DFT-HSE06 gives the N–Al complex (N_O–Al_Sn) in rutile SnO2 [P42/mnm] (remark: shallow levels aren't counted) a highest stable charge state q_max of 4 e and a lowest charge at which the defect is stable of -1 e.
DFT-HSE06 gives the S–N complex (S_As–N_As) in GaAs (remark: shallow levels aren't counted) a highest stable charge state q_max of 1 e.
DFT-HSE06 predicts that a Ga vacancy defect (Vac_Ga) in CuAu-I ordered In0.5Ga0.5As [P-4m2] (compositionally ordered alloy) (remark: v_Ga can rearrange into a lower defect; shallow levels aren't counted) has a highest stable charge state q_max of -1 e and a lowest charge at which the defect is stable of -3 e.
DFT-HSE06 predicts that a Cl dopant on an O site (Cl_O) in cubic Y2O3 (remark: shallow levels aren't counted) has a highest stable charge state q_max of 1 e and a lowest charge at which the defect is stable of -1 e.
DFT-HSE06 predicts that the Zn–Hf complex (Zn_Ga–Hf_Ga) in monoclinic Ga2O3 (remark: shallow levels aren't counted) has a highest stable charge state q_max of 1 e and a lowest charge at which the defect is stable of 0 e.
DFT-HSE06 gives the S–B complex (S_C–B_C) in C [Fd-3m] (remark: shallow levels aren't counted) a highest stable charge state q_max of 1 e and a lowest charge at which the defect is stable of -1 e.
DFT-HSE06 gives the Sn–S complex (Sn_In–S_P) in InP (remark: shallow levels aren't counted) a highest stable charge state q_max of 2 e and a lowest charge at which the defect is stable of 0 e.
DFT-HSE06 gives a vacancy of Ca next to a vacancy of F in CaF2 [Fm-3m] (remark: the host may rearrange around v_Ca–v_F(+2); a lower state of v_Ca–v_F(+2) may be missing; shallow levels aren't counted) a highest stable charge state q_max of 2 e.
DFT-HSE06 predicts that the Mo–Mg complex (Mo_In–Mg_In) in cubic In2O3 (remark: shallow levels aren't counted) has a highest stable charge state q_max of 2 e and a lowest charge at which the defect is stable of 1 e.
DFT-HSE06 gives the Al–Al complex (Al_Hf–Al_Hf) in ferroelectric orthorhombic HfO2 (remark: the host may rearrange around Al_Hf–Al_Hf(0); shallow levels aren't counted) a highest stable charge state q_max of 0 e.
DFT-HSE06 predicts that the F–F complex (F_O–F_O) in C-type Sc2O3 (remark: shallow levels aren't counted) has a highest stable charge state q_max of 2 e and a lowest charge at which the defect is stable of -2 e.
DFT-HSE06 predicts that the Ti–Sr complex (Ti_Zr–Sr_Zr) in monoclinic ZrO2 [P21/c] (remark: the host may rearrange around Sr_Zr–Ti_Zr(0); shallow levels aren't counted) has a highest stable charge state q_max of 0 e.